{"compound": "FeAl6Si2", "space_group": "P-62m", "system": "(10-10) surface, 5.8 Å film", "method": "r2SCAN", "density of states within about 0.2 eV of the Fermi level [states/eV per atom]": 0.294, "spin polarisation near the Fermi level [%]": 14.03, "largest spin moment on one atom [μB]": 1.698}
{"compound": "ScTi₃", "space_group": "Pmmn", "method": "GAM", "density of states within about 0.2 eV of the Fermi level [states/eV per atom]": 1.095}
{"compound": "YTaSbO", "space_group": "P4/nmm", "method": "WC", "density of states within about 0.2 eV of the Fermi level [states/eV per atom]": 0.555}
{"compound": "Nb₂CuC", "space_group": "R3̄m", "method": "HSE06", "density of states within about 0.2 eV of the Fermi level [states/eV per atom]": 0.472, "mean Fermi velocity [10⁵ m/s]": 4.905, "shear modulus (Hill average) [GPa]": 94.57, "Young's modulus (Hill average) [GPa]": 239.3, "elastic constant C11 [GPa]": 346.8, "elastic constant C12 [GPa]": 99.46}